| Formula | Functional | Remark | Valence offset (film less substrate) [eV] | Conduction offset (film less substrate) [eV] | experimental value |
|---|---|---|---|---|---|
| Fm-3m Rb2PbCl6 (100) with an I222 Ag2BaSnS4 (001) overlayer | r2SCAN+rVV10 with HSE06 band edges | - | 2.01 | 1.05 | - |
| P-3m1 Sm2O2S (0001) with an I4/mmm SrO2 (001) overlayer | r2SCAN+rVV10 with HSE06 band edges | 4f levels left out | -0.394 | 0.377 | - |
| P6_3/mmc MoSe2 (0001) with a Cccm SrGa2Te4 (010) overlayer | r2SCAN+rVV10 with HSE06 band edges | - | 1.09 | 0.539 | - |
| P4/nmm NaMgAs (001) with an Ibam SiS2 (010) overlayer | r2SCAN+rVV10 with HSE06 band edges | - | -3.37 | -1.25 | - |
| I-42d CuGaSe2 (110) with an I-42d MgSiAs2 (110) overlayer | r2SCAN+rVV10 with HSE06 band edges | - | -0.160 | 0.233 | - |
| F-43m GaAs(110) on P-4m2 AlInP2(112) [zincblende (110)], fit 2 | r2SCAN+rVV10 | not checked against measurements | 0.59 | -0.29 | the interface of GaAs with In0.5Al0.5P: valence band offset 0.62 eV (GaAs's edge is the higher), conduction band offset 0.31 eV (In0.5Al0.5P's edge is the higher) |
| Pnma Nd2S3 (100) with a Fm-3m MgS (100) overlayer | r2SCAN+rVV10 with HSE06 band edges | 4f levels left out | 0.30 | 2.71 | - |
| Fm-3m PbS (110) with a C2/m AlWO4 (20-1) overlayer | r2SCAN+rVV10 with HSE06 band edges | - | -2.06 | -0.174 | - |